Computed values

We ran r²SCAN+rVV10 shifted to the HSE06 gap on monoclinic rubidium sodium neptunium selenide Rb<sub>2</sub>NaNpSe<sub>4</sub> (P2/m) and found that its calculated E<sub>onset</sub> − E<sub>g</sub> is 0.17 eV, its direct absorption edge (α = 10 μm⁻¹) is 1.32 eV, its direct optical absorption coefficient α at λ = 589 nm is 11 per μm and its theoretical maximum power conversion efficiency of a 0.5 μm thick solar cell from direct absorption is 25.0 %.
We ran DFT-r2SCAN on orthorhombic Ca<sub>2</sub>Co<sub>2</sub>RhIr<sub>2</sub>B<sub>4</sub> (Fmmm) and found that its resistivity–mean free path product along the worst axis is 21.2 ×10⁻¹⁶ Ω m².